Simulation summary

crystal  space group  functional  remark  ΔHf [eV/atom]  expt.
Ba-La-Cu compound Ba3LaCu4  No. 123  hybrid DFT (HSE06)  doubtful: it includes the strain energy of another functional's geometry  -0.01  -
V-Ru-Ni-Pt compound VRuNiPt  No. 47  rSCAN  doubtful: it includes the strain energy of another functional's geometry  -0.32  -
sodium strontium lanthanum fluoride NaSrLaF6  No. 143  r2SCAN+D3(BJ)-ATM  doubtful: it includes the strain energy of another functional's geometry  -4.12  -
HfTiI6  C2/m  r2SCAN+U+rVV10  -  -1.03  -
strontium calcium cobalt arsenide SrCaCo4As4  No. 97  r2SCAN+rVV10  -  -0.30  -
Fe-Co-Ni-Ir compound FeCoNiIr  No. 47  DFT (r2SCAN)  -  -0.08  -
NaCaPaO4  Imma  DFT (r2SCAN)  -  -3.26  -
Pt4S3Se7Ti  No. 156  HSE06+D3(BJ)  doubtful: it includes the strain energy of another functional's geometry  -0.61  -
FePd6Cu5  Cmmm  DFT (r2SCAN)  -  -0.15  -
strontium calcium tungsten oxide Sr2CaWO6  No. 59  DFT (r2SCAN)  -  -2.99  -
neptunium sulfide NpS2  No. 225  DFT (r2SCAN)  -  -1.87  -
C18H30N4S2  P-1  r2SCAN+rVV10  -  -0.10  -
Ca-La-Ir-Ni compound CaLaIrNi  No. 38  PET-OMat-S (machine-learned potential)  -  -0.41  -
PbSnTe2  P1  rev-vdW-DF2  -  -0.31  -
CaPt2InGe  P4/nmm  DFT (r2SCAN)  -  -0.85  -
indium gallium aluminum phosphide InGa3Al2P6  No. 21  PET-OMAD-S+D3(BJ) (machine-learned potential)  -  -0.37  -
TaNbCuNi  P4mm  DFT (r2SCAN)  -  -0.04  -
platinum germanide Pt19Ge12  No. 5  DFT (r2SCAN)  -  -0.34  -
Sc2Co4BCSi2  Amm2  MACE-MPA-0 (machine-learned potential)  -  -0.54  -
Ti6RhZn  Pm-3  DFT (r2SCAN)  -  -0.28  -
In2Sb7  P-31m  DFT (PBEsol)  -  0.18  -
wollastonite-type CaGeO3  -  DFT (r2SCAN)  -  -2.52  formation enthalpy -1285.3 kJ/mol (triclinic, 298 K)
strontium magnesium platinum silicide Sr2MgPt3Si4  No. 115  DFT (r2SCAN)  -  -0.84  -
Hf-Ti-Ni compound HfTiNi2  No. 11  hybrid DFT (HSE06)  doubtful: it includes the strain energy of another functional's geometry  -0.43  -
MgSn2I6  C2/m  rev-vdW-DF2  -  -1.00  -
AcAgCl4  C2/m  r2SCAN+rVV10  -  -2.11  -
PtZn3  I4/mmm  AM05  doubtful: it includes the strain energy of another functional's geometry  -0.40  -
Ti-Pt-Ag compound Ti8Pt3Ag  No. 123  DFT (r2SCAN)  -  -0.56  -
CFe2La2Si2  No. 12  PET-OMat-S (machine-learned potential)  -  -0.61  -
strontium palladium tin silicide SrPdSn2Si  No. 107  DFT (r2SCAN)  -  -0.55  -
KZn(HPO4)(H2PO4)·H2O  No. 2  DFT (r2SCAN)  -  -1.81  -
SrPb2MnBr8  P2/m  r2SCAN+U+rVV10  -  -1.39  -